HSE06 gives Si7C (I-42m) (at 2.5 GPa) a calculated band gap of 0.96 eV.

r²SCAN+rVV10 predicts that palladium(II) selenite (#11) has a bulk over shear modulus of 2.21, a longitudinal sound speed of 3.08 km/s, a transverse sound speed of 1.63 km/s, a mean sound speed of 1.83 km/s, a Debye temperature of 220 K and a minimum lattice thermal conductivity of 0.58 W/(m K).

PBEsol predicts that IrCs2Cl4IBr (#107) has a net moment of 0.10 μB/atom.

HSE03 gives the (001) surface of Mo3Pd2N (P4132) (10.2 Å film) a calculated band gap of 0.00 eV.

r²SCAN predicts that InAgScCa (#216) has an energy of formation of -0.38 eV/atom.

WC predicts that an O-for-N substitution in Al2Ta4CN (#164) (site fraction 1/4) (remark: doubtful: it includes the strain energy of another functional's geometry) has a substitution energy of -0.02 eV.

HSE06 gives the (010) surface of C2H2AgClN2S2 (P212121) (ending in H (out of NH) over Cl, S, AgC, N (out of NH) and C, from the bulk band edges) a surface electron affinity of 2.73 eV.

r²SCAN gives Rb2PaP2O8 (#147) an electron density of states mass of 8.7 m_e, an effective density of conduction states at 300 K of 6.4e+20 per cm³, a distance to the next conduction band of its spin of 0.00 eV, a distance to the conduction bottom of the other spin of 0.23 eV, a hole density of states mass of 27 m_e and an effective density of valence states at 300 K of 3.6e+21 per cm³.

r²SCAN with HSE06 band edges gives a Li-for-Mg substitution in alpha-magnesium pyrovanadate (#14) (Wyckoff 4e, fractional coordinates (0.31, 0.11, 0.18), defect formation energy minimized over allowed chemical potentials) a formation energy with Fermi level at valence band top (charge +1) of 1.55 eV, a formation energy with Fermi level at valence band top (charge 0) of 2.00 eV and a formation energy with Fermi level at valence band top (charge -1) of 3.16 eV.

HSE06 gives diffusion of As-site Se via As vacancies in zinc-blende gallium monoarsenide (charge state -2) a migration barrier (in all three dimensions) of 3.08 eV and a top of the highest hop in which the guest moves of 2.96 eV.

r²SCAN gives the 119Sn Mössbauer spectrum of Sn4Pd6Ba (#187) a mean isomer shift against CaSnO3 or SnO2 of 1.84 mm/s.

r²SCAN gives Au6SrSi2 (#123) an absorption of a small sphere in water (400 to 700 nm) of 18 μm²/μm³ and an absorption of a small sphere in water (700 to 1350 nm) of 5.1 μm²/μm³.

r²SCAN+rVV10 predicts that Cd5TeSe4 (#156) has a shear modulus of 14 GPa and a Young's modulus of 38 GPa.

ωB97X gives TiSi2C3 (#186) (under uniaxial strain of +2% in the [0001] direction) a calculated smallest direct gap of 6.736 eV.

optPBE-vdW gives Al2Co3W(110) surface (#123) (3.9 Å thick film) a density of states within about 0.2 eV of the Fermi level of 0.946 states/eV per atom, a spin polarisation near the Fermi level of -25.05 % and a largest spin moment on one atom of 1.319 μB.

r²SCAN gives ZnAuTa (#129) a states at the Fermi level per eV per atom of its element (Ta 5d) of 0.63, a states at the Fermi level per eV per atom of its element (Au 5d) of 0.074 and a states at the Fermi level per eV per atom of its element (Zn 3d) of 0.004.

r²SCAN+U gives K2VF6 (C2/m) a net moment of 0.11 μB/atom.

PBEsol predicts that Pb2Lu2O7 (#227) (remark: doubtful) has a static permittivity of 22.9.

r²SCAN predicts that Zn2Zr3 (#123) has a mean Bader charge (Zr) of 0.75 e and a mean Bader charge (Zn) of -1.12 e.

r²SCAN+rVV10 with HSE06 band edges predicts that S vacancy in Ag2CdSnS4 (Pc) (site 2a at 0.37 0.15 1.0) (remark: further charges may be stable) has an emission width at 300 K (electron capture at charge +2) of 0.37 eV.

r²SCAN predicts that Fe2BaC2 (#139) ((001) in-plane biaxial strain of +3%, no out-of-plane cell relaxation) has a lowest optical phonon at the zone centre (negative if imaginary) of 79.83 cm⁻¹.

r²SCAN with HSE06 band edges predicts that a Tm-for-In substitution in AlInN2 (#33) (in equilibrium with the host's decomposition products) has a formation energy with Fermi level at valence band top (charge +1) of 0.64 eV and a formation energy with Fermi level at valence band top (charge 0) of 0.71 eV.

r²SCAN predicts that NbAgSrO4 (#188) has a net moment of 0.00 μB/atom.

r²SCAN+rVV10 gives SrAs (#61) an energy above hull of 81 meV/atom, a cohesive energy of 3.72 eV/atom and a density of 4.48 g/cm³.